Simulation summary

r2SCAN+U gives VO (P-3m1, No. 164) a unit cell volume of 101.2 Å³ and a number of formula units Z of 5.
PBEsol predicts that Fe2Mn (I4/mmm) (remark: doubtful) has a cell volume V of 62.35 Å³, a number of formula units Z of 2 and a volume per atom of 10.39 Å³.
PBEsol gives WScMg2S3O3 (P1, No. 1) a cell volume V (Z = 1) of 155.7 Å³ and a volume per atom of 15.57 Å³.
vdW-DF3-opt2 predicts that SbSBr (Pnma, No. 62) has a unit cell volume (Z = 4) of 316.9 Å³.
r2SCAN predicts that Co12Dy2P7 (P-6, No. 174) has a unit cell volume (21 atoms) of 248.6 Å³ and a volume per atom of 11.84 Å³.
PBE+D3 predicts that ScCl3 (R-3) has a volume of the unit cell (hexagonal axes) of 618.5 Å³ and a number of formula units Z of 6.
PET-OMAD-S (machine-learned potential) predicts that GeSi2N4 (Pm) has a unit cell volume (14 atoms) of 155.3 Å³.
r2SCAN+rVV10 gives TlCs3Br4 (Pmm2, No. 25) a cell volume V of 293.0 Å³ and a number of atoms in the cell of 8.